Calculated properties

We ran r2SCAN shifted to the HSE06 gap on O4PtSn [I41md] and found that its calculated absorption edge offset above E_g is 0.35 eV, its direct absorption onset at α = 10 μm⁻¹ is 3.48 eV, its absorption coefficient at 589 nm from direct transitions is 0.00 per μm and its photovoltaic efficiency limit of a 0.5 μm film from direct optical transitions is 4.8 %.